Simulation summary

Task: estimate the HSE06 hybrid DFT result for Sc6SiSe5 (space group C2/m).
Answer: computed E_g 0.0 eV

Task: estimate the r²SCAN+rVV10 with HSE06 band edges result for the TaB₂(0001) [P6/mmm]/AlGaAs₂(100) [P4̄m2] [zincblende (110)] interface, coincidence cell 2 (remark: this method failed a lab check: a barrier's change between two metals on one substrate).
Answer: n-type Schottky barrier height 0.476 eV and p-type Schottky barrier height 1.27 eV

Q: What does r2SCAN meta-GGA give for SrPtP₂ (space group P2/m) (keeping the SrPtAs₂ lattice) (remark: without LO-TO splitting)?
A: The top zone-centre optical mode is 323 1/cm.

Q: What does r2SCAN meta-GGA give for Y2AgIn8 (space group P4/mmm)?
A: The formation energy is -0.4 eV atom⁻¹.

Task: estimate the HSE06 hybrid DFT result for potassium fluoroselenite (KSeO₂F) (space group P2₁/m).
Answer: computed E_g 5.2 eV

Task: estimate the HISS+SOC result for Ga₂ZnGeO₆ (space group R3).
Answer: volume 10 Å^3/atom

Task: estimate the r²SCAN+rVV10 with HSE06 band edges result for P6/mmm SrPd5(10-10) on P42/mnm TiO2(101) (remark: this method failed a lab check: a barrier's change between two metals on one substrate).
Answer: n-type Schottky barrier height 0.46 eV and p-type Schottky barrier height 2.91 eV

Task: estimate the PET-OMat-S (machine-learned potential) result for Pt₆CdAl (space group P4/mmm) (remark: without LO-TO splitting).
Answer: top zone-centre optical mode 233 1/cm

Task: estimate the r²SCAN+rVV10 result for C₁₀H₁₃ClN₄O₅S₂ (space group P1̄).
Answer: electron DOS mass m_de 7.3 m0, effective density of states in the conduction band at 300 K 5e+20 cm^-3, energy separation to the next conduction band 0.00 eV, hole effective mass 25 m0, density of states effective mass of holes 15 m0 and valence band effective density of states N_v at 300 K 1.4e+21 cm^-3

Q: What does r²SCAN+rVV10 give for BaInBi (space group Pnma)?
A: The E above hull is 115 meV/atom, the cohesive energy per atom is 3.17 eV atom⁻¹, the ρ is 6.80 g/cm^3 and the spin-orbit-corrected formation energy per atom is -0.688 eV atom⁻¹.

Q: What does r²SCAN+U give for Ba₃Zr₂MoO₉ (space group C2/m)?
A: The E above hull is 1 meV/atom and the ρ is 6.39 g/cm^3.

Task: estimate the r2SCAN meta-GGA result for Sr2B2O5 (space group P21/c).
Answer: B/G 2.44, longitudinal sound velocity v_L 5.66 km s⁻¹, shear wave velocity 2.92 km s⁻¹, Debye-averaged speed of sound 3.27 km s⁻¹, Debye temperature (Θ_D) 407 K and minimum lattice contribution to the thermal conductivity 1.1 W/mK

Q: What does r²SCAN with HSE06 band edges give for the P_Ga defect in chalcopyrite In₀.₅Ga₀.₅P (space group I4̄2d)?
A: The free-to-bound emission linewidth at 300 K (hole capture in charge state +1) is 0.31 eV.

Task: estimate the r²SCAN+rVV10 result for Sr₂Sn(001) [Pnma]/TiO₂(112) [I4₁/amd].
Answer: interface separation energy 1.10 J m⁻², shortest nearest-neighbour distance across the interface 2.37 Å and interface dipole potential step ΔV -2.65 eV

Q: What does r²SCAN with HSE06 band edges give for the Nᵢ defect in Ca₄(CN₂)N₂ (space group Pnma)?
A: The free-to-bound emission linewidth at 300 K (hole capture in charge state -1) is 0.61 eV.

Task: estimate the r²SCAN+rVV10 result for Ga2GeSb (space group I-42d).
Answer: free-carrier plasma energy without interband screening 5.10 eV, minimum Drude plasma frequency over polarization directions 5.04 eV, lowest plasmon excitation energy 14.49 eV, solar absorptance α_s (opaque) 53 %, T_vis of a 10 nm film 61 % and hyperbolic bandwidth 0.00 eV

Task: estimate the r²SCAN with HSE06 band edges result for the P_S defect in 8H-zinc monosulfide (2b site at fractional coordinates 1/3, 2/3, 0.22, optimal growth conditions for forming this defect).
Answer: midgap formation energy 0.61 eV

Task: estimate the r²SCAN with HSE06 band edges result for N vacancy in orthorhombic ZnSiN2 (space group Pna21) (site 4a at 0.11 0.15 0.41, in the growth that favours it most) (remark: further charges may be stable).
Answer: formation energy (charge -3, Fermi level at VBM) 18.00 eV

Task: estimate the r²SCAN+rVV10 result for LaBi₃Se₆ (space group P2₁/m).
Answer: mean Bader basin volume V_Bader of La 21.7 Å³, mean Bader basin volume V_Bader of Bi 24.4 Å³ and mean Bader basin volume V_Bader of Se 32.9 Å³

Q: What does r2SCAN meta-GGA give for a (112̄6) slab of rhombohedral chromic sulfide (space group R3̄) (terminated by 3 S over Cr)?
A: The occupied surface-state energy relative to the VBM is 0.22 eV, the onset of empty surface states below the bulk CB edge is 0.20 eV and the half the trace of the surface stress tensor (tensile positive) is 0.9 N/m.

Task: estimate the HSE06 hybrid DFT result for CsRbS (space group P4/nmm).
Answer: computed lowest direct bandgap 2.98 eV and computed band gap including spin-orbit coupling 2.95 eV

Task: estimate the r2SCAN meta-GGA result for Ba₃GeO₅ (space group P4̄3m).
Answer: volume 19 Å^3/atom

Q: What does r2SCAN meta-GGA give for the Hf₅Si₃/Si(100) contact, with Be segregation?
A: The interfacial energy is 0.90 J m⁻².

Q: What does r2SCAN meta-GGA give for Zn₆P₅ (space group R3̄c)?
A: The lightness in the CIE L*a*b* color space is 67, the a* is -4, the CIE b* is -10 and the chroma (C*_ab) is 10.

Task: estimate the HSEsol result for TaMnAu₆ (space group C2/m).
Answer: volume 17 Å^3/atom

Q: What does r2SCAN meta-GGA give for Zr₃IrPt₂Al₃ (space group P6̄2m)?
A: The maximum ρλ over the transport axes is 31.3 ×10⁻¹⁶ Ω m².

Q: What does r2SCAN meta-GGA give for Mn₂Co (space group Pnma)?
A: The maximum sphere-projected spin moment is 3.43 Bohr magnetons, the avg. spin splitting (VBM − 1 eV to VBM) is 0.054 eV, the average spin splitting in the lowest 1 eV of unoccupied states is 0.062 eV, the maximum spin polarisation of the current is 20 % and the energy of the lowest competing magnetic order relative to the lowest altermagnetic order is 59 meV per magnetic atom.

Q: What does r²SCAN shifted to the HSE06 gap give for AgMn(SeO₄)₂ (space group C2/m)?
A: The computed absorption onset relative to the band gap is 0.04 eV, the E_onset (direct absorption, α = 10/μm) is 2.38 eV, the α at 589 nm (direct transitions only) is 1.8 per μm and the ideal PCE at 0.5 μm absorber thickness (direct transitions only) is 19.5 %.

Task: estimate the r²SCAN+rVV10 result for La6Bi3Sb2Te (space group C2/m).
Answer: stiffness coefficient c46 -9.3 GPa

Q: What does SG4 give for Ag₆Al (space group C2/m)?
A: The formation energy is -0.1 eV atom⁻¹.

Task: estimate the r²SCAN with HSE06 band edges result for the Fe_Y defect in YBiO₃ (space group Pnma) (remark: further charges may be stable).
Answer: E_CBM - E(0/1+) 3.39 eV, E(1-/0) - E_VBM 2.12 eV and E_CBM - E(1-/0) 1.82 eV

Task: estimate the r2SCAN meta-GGA result for GaIrO₄ (space group P2₁/c).
Answer: stiffness coefficient c11 337 GPa, stiffness coefficient c12 181 GPa, stiffness coefficient c13 164 GPa, stiffness coefficient c22 288 GPa, stiffness coefficient c23 197 GPa and stiffness coefficient c33 454 GPa